When bismuth pyrotitanate (Bi2Ti2O7) (Fd-3m) is calculated with r2SCAN, the Vzz(Bi) is -29.2 ×10²¹ V/m², the electric field gradient asymmetry η at the bismuth nucleus is 0.00, the magnitude of e²qQ/h at the Bi site is 298 MHz, the highest Bi NQR frequency is 49.6 MHz, the Vzz(Ti) is 2.70 ×10²¹ V/m² and the electric field gradient asymmetry η at the titanium nucleus is 0.00.
We ran r2SCAN on Ba2Cu4USe6 (P21/c) and found that its Vzz(Ba) is -6.35 ×10²¹ V/m², its electric field gradient asymmetry η at the barium nucleus is 0.49, its magnitude of e²qQ/h at the Ba site is 36.2 MHz and its highest Ba NQR frequency is 18.8 MHz.